Calculated properties

When MgCoMnF$_6$ in P-31c is calculated with r2SCAN+U shifted to the HSE06 gap, the ordinary-ray index of refraction at a wavelength of 589 nm is 1.49 and the real part of the refractive index for E ∥ c at 589 nm is 1.47.
When HfPdAu in Cmmm is calculated with r2SCAN meta-GGA, the nearest-neighbour spacing d(Pd–Pd) is 2.79 Å, the Hf–Pd nearest-neighbor distance is 2.83 Å and the nearest-neighbour spacing d(Au–Au) is 2.85 Å.
We ran r2SCAN+U+rVV10 on Fe$_2$PdCl$_8$ in C2/m and found that its V/N is 26 Å3/atom.
We ran r2SCAN meta-GGA on a statistically disordered mixed crystal of Cu$_2$Hg$_{0.5}$Fe$_{0.5}$SiS$_4$ in Pmn2$_1$ and found that its average sphere-integrated spin moment magnitude per Fe atom is 3.23 μ_B.
When Si4As7N in R3 is calculated with vdW-DF-cx (remark: doubtful: it includes the strain energy of another functional's geometry), the formation energy per atom is 0.1 eV per atom.
When MnTi3N4 in R-3m is calculated with r2SCAN meta-GGA, the largest atom-resolved magnetic moment is 3.89 μ_B, the spontaneous magnetization is 0.00 T, the spin polarization ratio at the Fermi energy (absolute value) is 0.00 % and the energy of the lowest non-ferromagnetic order relative to the ferromagnetic state is -32 meV per magnetic atom.
We ran PBEsol+DMFT at 600 K with a fixed double counting, paramagnetic on L10 NiPd in P4/mmm (double counting: fixed, kelvin: 600) and found that its calculated paramagnetic-phase band gap from dynamical mean-field theory is 0.0 eV, its DMFT mass enhancement is 2.20, its γ$_{DMFT}$ per f.u. is 30.4 mJ/(mol K²), its max. long-lived local moment m$_z$ (DMFT, PM phase) is 0.50 μ_B and its largest instantaneous local magnetic moment along one axis from DMFT is 1.07 μ_B.
We ran GGA-PBEsol on Ru4Ni in Immm and found that its calculated band-gap energy is 0.0 eV.
When Ti$_5$Sb in P-62m is calculated with r2SCAN meta-GGA, the Re ε$_r$ at 633 nm wavelength is 1.4 and the imaginary dielectric function ε$_2$(633 nm) is 27.
When mobile holes (h⁺) in RuSbS in P2$_1$/c is calculated with r2SCAN + spin-orbit coupling (remark: The undoped crystal's own electrons and holes change the coefficient by 10 μV/K or more up to 10¹⁹ per cm³ at 900 K, and the second set's often at heavier doping and lower temperature too. Those values hang on the gap, and on giving electrons and holes the same relaxation time. r2SCAN usually makes a gap too narrow. HSE06 gives these bands a gap of 1.49 eV), the largest ratio of power factor to scattering time at room temperature is 29 ×10¹⁰ W/(m K² s), the largest ratio of power factor to scattering time at 600 K is 49 ×10¹⁰ W/(m K² s) and the largest ratio of power factor to scattering time at 900 K is 55 ×10¹⁰ W/(m K² s).
When phenakite-type lithium tetrafluoroberyllate is calculated with r2SCAN meta-GGA, the total (electronic + ionic) dielectric constant is 4.
When interstitial Ag in alpha-quartz SiO2 in P3221 is calculated with r2SCAN with HSE06 band edges (remark: further charges may be stable), the zero-phonon line (ZPL) for hole capture at q = -1 is 5.95 eV and the mean phonon energy E$_{ph}$ for capture of a hole by the -1 charge state is 74 meV.